Simulation summary

[PBEsol+DMFT] orthorhombic NbV (Cmmm): electronic specific heat coefficient Cel/T = 9.918 mJ/(mol K²) [expt.: Nb0.5V0.5 (alloy, Im-3m): Sommerfeld coefficient 8.16 mJ/(mol K²)]